ceria (CeO₂), (331)-oriented surface, outermost layer O, subsurface Ce, from the bulk band edges
functional: HSE06
E_vac − E_CBM: 3.0 eV
experiment: CeO2 (Fm-3m): surface electron affinity = 4 eV (from conduction band minimum versus vacuum)

monoclinic CdZn₂Te₃(101) surface (space group Cc, monoclinic), outermost layer Te, subsurface CdZn₂Te, from the bulk band edges
functional: r²SCAN+rVV10
E_vac − E_CBM: 3.8 eV

rhombohedral ZnMn₃O₇(011̄5) surface (space group R3̄, rhombohedral), outermost layer O, subsurface O, Zn, O (out of MnO₂), MnO (out of MnO₂), Mn, O and MnO, from the bulk band edges
functional: r²SCAN+U
E_vac − E_CBM: 5.7 eV

monoclinic InAl₂As₃(010) surface (space group Cc, monoclinic), 18.5 Å film
functional: PBEsol
E_vac − E_CBM: 4.2 eV

orthorhombic ordered GeSe₀.₅S₀.₅(012) surface (space group Pmc2₁, orthorhombic), outermost layer Se, subsurface S and Ge, from the bulk band edges
functional: HSE06
E_vac − E_CBM: 3.8 eV

orthorhombic SrY₂O₄(100) surface (space group Pnma, orthorhombic), outermost layer a half-occupied layer of Sr, subsurface O, from the bulk band edges
functional: HSE06
E_vac − E_CBM: -0.8 eV

monoclinic CsAuCl₄(001) surface (space group C2/c, monoclinic), outermost layer a half-occupied layer of Cs, subsurface Cl, from the bulk band edges
functional: HSE06
E_vac − E_CBM: 4.1 eV

tetragonal Ba₅Sb₂OSe(001) surface (space group P4/mmm, tetragonal), outermost layer BaSe, subsurface Ba, from the bulk band edges
functional: r²SCAN+rVV10
E_vac − E_CBM: 2.6 eV

rocksalt KH(110) surface, outermost layer KH, subsurface KH, from the bulk band edges
functional: r2SCAN
E_vac − E_CBM: 0.3 eV

Ge₂Bi₂Se₅, nanosheet, +0.5% biaxial strain in its plane
functional: LDA
E_vac − E_CBM: 5.2 eV

Y6WO12 (space group R-3), (21-34) surface, ending in 2 O over Y6WO8, from the bulk band edges
functional: HSE06
E_vac − E_CBM: 1.8 eV

trigonal KNaSO₄(011̄2) surface (space group P3̄m1, trigonal), outermost layer 2 O, subsurface O, from the bulk band edges
functional: r2SCAN
E_vac − E_CBM: -0.6 eV

NbS₂H, nanosheet, two layers, turned 180°, S over S
functional: HSE03
E_vac − E_CBM: 4.1 eV

orthorhombic InGa₂N₃(310) surface (space group Cmc2₁, orthorhombic), outermost layer InGa₂N₂, subsurface N, from the bulk band edges
functional: r2SCAN
E_vac − E_CBM: 4.3 eV

monoclinic Rb₃NaTiO₄(001) surface (space group P2₁/c, monoclinic), outermost layer Rb, subsurface O, Rb and RbNa, from the bulk band edges
functional: HSE06
E_vac − E_CBM: -0.6 eV

tetragonal BaSm₂PtO₅(001) surface (space group P4/mbm, tetragonal), outermost layer a half-occupied layer of O, subsurface BaPt, from the bulk band edges
functional: r2SCAN
remark: 4f levels left out
E_vac − E_CBM: 1.7 eV

Sc2Se2S (space group C2/m), (010) surface, ending in ScSe2 over Sc2S2, from the bulk band edges
functional: HSE06
E_vac − E_CBM: 4.2 eV

tetragonal Zn₂OSe(102) surface (space group I4̄2d, tetragonal), outermost layer Zn, subsurface Zn₂O₂Se₂, from the bulk band edges
functional: r2SCAN
E_vac − E_CBM: 4.8 eV

Ge2TeS (space group P21/m), (001) surface, ending in Te over Ge, from the bulk band edges
functional: HSE06
E_vac − E_CBM: 3.9 eV

syngenite K₂Ca(SO₄)₂·H₂O(010) surface, outermost layer K, subsurface 2 O, from the bulk band edges
functional: r2SCAN
E_vac − E_CBM: -0.5 eV

chalcopyrite Ga₀.₅Al₀.₅P(110) surface, outermost layer GaAlP₂, subsurface GaAlP₂, from the bulk band edges
functional: r2SCAN
E_vac − E_CBM: 3.8 eV

rhombohedral LiBiF₆(0001) surface (space group R3̄, rhombohedral), outermost layer a half-occupied layer of Li, subsurface 3 F, from the bulk band edges
functional: HSE06
E_vac − E_CBM: 5.8 eV

monoclinic CsTiBr₃(201̄) surface (space group C2/m, monoclinic), outermost layer a half-occupied layer of Br, subsurface Ti, from the bulk band edges
functional: r²SCAN+U+rVV10
E_vac − E_CBM: 3.5 eV

monoclinic Cu₃V₂O₉(O₂) (space group C2/m, monoclinic), (100)-oriented surface, outermost layer O, subsurface 2 O and O, from the bulk band edges
functional: r2SCAN
E_vac − E_CBM: 7.5 eV

trigonal ordered Mg₀.₂Zn₀.₈S(101̄0) surface (space group P3m1, trigonal), outermost layer Zn₅S₅, subsurface Mg₂Zn₃S₅, from the bulk band edges
functional: HSE06
E_vac − E_CBM: 3.5 eV

In2Al3P2As3 (space group Imm2), (100) surface, 6.1 Å film
functional: HSE06
E_vac − E_CBM: 4.7 eV

hexagonal ordered W₀.₇₅Mo₀.₂₅Se₂(0001) surface (space group P6̄m2, hexagonal), outermost layer Se, subsurface W, Se, Se, W, Se, Se and Mo, from the bulk band edges
functional: r²SCAN+rVV10
E_vac − E_CBM: 4.0 eV

monoclinic TcSbO₂F₈(010) surface (space group P2₁/c, monoclinic), outermost layer a half-occupied layer of O₂F₂, subsurface Tc, 2 F, F, 2 F, SbOF₂, SbOF₂, 2 F, F, 2 F, Tc, O₂F₂ and Tc, from the bulk band edges
functional: HSE06
E_vac − E_CBM: 5.5 eV

double perovskite Y₂CoMnO₆(010) surface, 11.1 Å film
functional: HSE06
E_vac − E_CBM: 4.4 eV

DyAsTe (space group Pnma), (001) surface, ending in Dy over Te, from the bulk band edges
functional: HSE06
remark: 4f levels left out
E_vac − E_CBM: 4.0 eV

rhombohedral CuAlSe₂(112̄0) surface (space group R3m, rhombohedral), 5.9 Å film
functional: PBEsol
E_vac − E_CBM: 5.0 eV

orthorhombic Ta₂NbO₇F(100) surface (space group Cmmm, orthorhombic), outermost layer 2 O, subsurface Ta₂NbO₃F, from the bulk band edges
functional: HSE06
E_vac − E_CBM: 5.1 eV